compound  space group  case  functional  remark  result
BaOsN3  Pmc21  -  vdW-DF-C09  -  density of states N(E) averaged over approximately EF ± 0.2 eV 0.203 states/eV per atom
Nb₂ZnCl₆  C2/m  keeping the Nb₂CdCl₆ lattice  HSE06+D3(BJ)  -  density of states N(E) averaged over approximately EF ± 0.2 eV 0.227 states/eV per atom
BaFeRhO₆  P312  -  LDA  -  density of states N(E) averaged over approximately EF ± 0.2 eV 0.327 states/eV per atom; electron spin polarization in an energy window around EF 29.71 %; highest spin moment of any atom 1.598 Bohr magnetons
Cd3S2Se  Immm  at 0.5 GPa  WC  -  density of states N(E) averaged over approximately EF ± 0.2 eV 0.188 states/eV per atom
AuIn₂SnBi  P3m1  -  HSE12s  -  density of states N(E) averaged over approximately EF ± 0.2 eV 0.404 states/eV per atom
HfCuSiAs  P4/nmm  (100) surface, 5.4 Å film  HSE  -  density of states N(E) averaged over approximately EF ± 0.2 eV 0.475 states/eV per atom
TaMnPd₂  I4/mmm  -  BEEF-vdW  not the ground state  density of states N(E) averaged over approximately EF ± 0.2 eV 0.714 states/eV per atom; average electron speed at the Fermi level 4.087 10⁵ m/s; electron spin polarization in an energy window around EF -51.26 %; highest spin moment of any atom 3.063 Bohr magnetons
Ti3In  P4/mmm  -  HSE12s  -  density of states N(E) averaged over approximately EF ± 0.2 eV 0.698 states/eV per atom; average electron speed at the Fermi level 3.792 10⁵ m/s
HfWB2  Amm2  -  optB88-vdW  -  density of states N(E) averaged over approximately EF ± 0.2 eV 0.173 states/eV per atom; average electron speed at the Fermi level 4.861 10⁵ m/s
RuGaGe  F-43m  -  r²SCAN  -  density of states N(E) averaged over approximately EF ± 0.2 eV 0.544 states/eV per atom; average electron speed at the Fermi level 7.259 10⁵ m/s
MnMoFe2As4  Pm  -  r²SCAN  -  density of states N(E) averaged over approximately EF ± 0.2 eV 0.415 states/eV per atom; electron spin polarization in an energy window around EF -2.37 %; highest spin moment of any atom 3.482 Bohr magnetons
Sc₄HfAl₂  R3̄m  (101̄1) surface, 12.3 Å thick film  HSE  -  density of states N(E) averaged over approximately EF ± 0.2 eV 0.703 states/eV per atom
orthorhombic RuB₂  -  +1.5% shear deformation between [001] and [100]  r²SCAN  -  density of states N(E) averaged over approximately EF ± 0.2 eV 0.190 states/eV per atom; E(ε) − E(0) 0.703 meV/atom; shearing stress (τ) 1.678 GPa
CaPtPdGa₂  P4/nmm  (100) surface, 4.1 Å thick film  GGA-PBEsol  -  density of states N(E) averaged over approximately EF ± 0.2 eV 0.475 states/eV per atom
full-Heusler NbRu₂Ga  -  -  GGA-PBEsol  -  density of states N(E) averaged over approximately EF ± 0.2 eV 0.073 states/eV per atom
CuCo₂Sn₂  Pmma  -  LDA  -  density of states N(E) averaged over approximately EF ± 0.2 eV 0.798 states/eV per atom; highest spin moment of any atom 0.001 Bohr magnetons